Computed values

- Li3CeSb2(10-10) surface (P-3m1, trigonal), 7.9-Å-thick slab: r2SCAN meta-GGA surface energy 0.95 J/m2
- SrYb2O4 (Pnma, orthorhombic): HSE06 hybrid DFT theoretical least direct gap 4.59 eV
- LaCuOSe (P4/nmm), on the r2SCAN structure: r²SCANh theoretical least direct gap 2.58 eV [measured: band gap 2.8 eV (direct)]
- Sn(100)/Ta-terminated TaB2(0001): r²SCAN+rVV10 work of separation 3.38 J/m², contact angle 0 degrees, spacing 2.30 Å